DFT results

* Cr$_2$GeO$_5$ [#141]: r2SCAN+U net magnetic moment 0.00 μB per atom
* HfTi6Nb [Amm2]: r2SCAN meta-GGA quadrupole coupling size (Nb) 14.2 MHz, highest NQR line (Nb) 2.29 MHz